Computed values

| Compound | Symmetry | System | Functional | Remark | Result |
|---|---|---|---|---|---|
| C₁₀H₈N₄S | P3₂21 | - | r2SCAN+rVV10 | - | computed VBM–CBM gap 4.0 eV |
| Heusler FeCo₂In | - | - | vdW-DF2 | - | computed VBM–CBM gap 0.0 eV |
| In₃GaAs₃P | P4/mmm | - | r²SCAN | - | DOS near EF (about ±0.2 eV) 0.501 states/eV per atom |
| C17H21N | P-1 | - | r2SCAN+rVV10 | - | mh* (20° from b) 5.6 m₀; hole effective mass mh* at 21° from the (100) normal 9.4 m₀ |
| Mn₂HgS₂Te | Imm2 | - | PBEsol | not the ground state | magnetic moment 1.6 μB/atom |
| Ag2HgSnSe4 | Pmn21 | In substituting for Ag, 1 in 8 | HSE06 | doubtful: it includes the strain energy of another functional's geometry | ΔE_sub 0.4 eV |
| Mg₃ZnS₃Te | Pm | - | PBEsol | - | lowest zone-centre optic mode frequency (negative when imaginary) 56.23 cm-1; one-third of the trace of the high-frequency dielectric tensor 5.140; zero-frequency electronic refractive index (directional average) 2.267 |
| rubidium cobalt oxide (Rb₈Co₃O₈) | C2/m | - | r2SCAN+U | - | effective DOS Nv (T = 300 K) 1.6e+21 per cm³; splitting between the top valence band and the next same-spin band 0.00 eV; energy distance to the opposite-spin VBM 0.67 eV |
| LiSmGe | P-62m | - | r2SCAN + spin-orbit coupling | The undoped crystal's own electrons and holes change the coefficient by 10 μV/K or more up to 10²⁰ per cm³ at 300 K, up to 10²⁰ at 600 K and up to 10²¹ at 900 K, and the second set's often at heavier doping and lower temperature too. Those values, of which some even have their sign reversed, hang on the overlap, and on giving electrons and holes the same relaxation time. r2SCAN can close a real gap. In the DFT code and without spin-orbit coupling, HSE06 gives these bands no gap | intrinsic Saa(300 K) -19 μV/K; intrinsic Saa(600 K) -4 μV/K; intrinsic Saa(900 K) 9 μV/K; intrinsic Seebeck coefficient along the c axis at 300 K -73 μV/K; intrinsic Seebeck coefficient along the c axis at 600 K -62 μV/K; intrinsic Seebeck coefficient along the c axis at 900 K -47 μV/K |
| lanthanum rhodium zinc arsenide (La₂Rh₄ZnAs₃) | P4̄m2 | - | r²SCAN | - | atomic volume 18 Å³/atom |
| K3Sr2PuO6 | C2/m | - | r2SCAN+U | - | number of electrons in occupied 2p states per O atom 5.0; oxygen 2p band centre (filled states only, valence band top at zero) -1.73 eV |
| Be₃AlCrVO₈ | P2₁/m | - | r2SCAN+U | - | atomic volume 8 Å³/atom |
| Sr14Fe14O39 | P1 | - | r2SCAN+U | - | me* 5.10 m₀ |
| ScGeTaO₆ | P4₂nm | - | r²SCAN | - | 1D u_rms(Sc) at 298 K 0.066 Å; 1D u_rms(Ge) at 298 K 0.056 Å; 1D u_rms(Ta) at 298 K 0.055 Å; 1D u_rms(O) at 298 K 0.070 Å |
| hafnium selenide (Hf₃Se₄) | C2/m | - | r²SCAN | - | number of electrons in occupied 5d states per Hf atom 3.0; number of electrons in occupied 4p states per Se atom 4.5; barycentre of the filled part of the Se 4p band referenced to the Fermi energy -4.53 eV |
| TlMo(AsO₄)₂ | P1̄ | - | r2SCAN+U | - | formation energy per atom -1.5 eV/atom |
| TaWS2Se2 | Cm | - | rVV10 | - | computed VBM–CBM gap 0.0 eV |
| CGeSi₄ | Imm2 | - | PET-OMAD-S (machine-learned potential) | without LO-TO splitting | highest Γ-point phonon frequency 586 cm-1 |
| KNaBa2(BO3)2 | C2/m | - | r²SCAN | - | magnitude of CQ(Na) 4.71 MHz; highest nuclear quadrupole resonance frequency of sodium 2.36 MHz; Vzz(Ba) 7.81 ×10²¹ V/m²; asymmetry parameter of the electric field gradient at Ba 0.18; magnitude of CQ(Ba) 44.6 MHz; highest nuclear quadrupole resonance frequency of barium 22.4 MHz |
| FrAs₄O₆Br | P6/mmm | - | r2SCAN+rVV10 | - | Vzz(O) 10.3 ×10²¹ V/m²; asymmetry parameter of the electric field gradient at O 0.89; magnitude of CQ(O) 6.38 MHz; highest nuclear quadrupole resonance frequency of oxygen 1.72 MHz; Vzz(Br) 0.42 ×10²¹ V/m²; asymmetry parameter of the electric field gradient at Br 0.00 |
| orthorhombic yttrium(III) fluoride | - | - | r²SCAN | - | Fröhlich coupling constant αh 15; electron Fröhlich coupling constant 8.7 |
| Cr-Pt compound CrPt₅ | P4/mmm | (101) surface plane, 10.6-Å-thick slab | r²SCAN | - | vacuum work function 5.1 eV |
| yttrium copper sulfide (YCuS₂) | Pnma | electrons in the conduction band | r2SCAN + spin-orbit coupling | - | thermoelectric power at 600 K and a carrier density of 1e+18 cm⁻³ -689 μV/K; thermoelectric power at 600 K and a carrier density of 1e+19 cm⁻³ -491 μV/K; thermoelectric power at 600 K and a carrier density of 1e+20 cm⁻³ -294 μV/K; thermoelectric power at 600 K and a carrier density of 1e+21 cm⁻³ -118 μV/K |
| thallium manganese selenide (TlMnSe₂) | R3̄m | - | r²SCAN | - | local magnetic moment on Mn 4.05 μ_B; local magnetic moment on Se -0.12 μ_B |